At the LDA level, cubic Laves phase SrIr2 ((001) plane strained biaxially by -1.5%) shows a D(E) averaged from about 0.2 eV below to about 0.2 eV above EF of 1.035 states/eV per atom. According to HSE06, La3SbS3 [R3c, No. 161] has a calculated E_gap of 0.97 eV.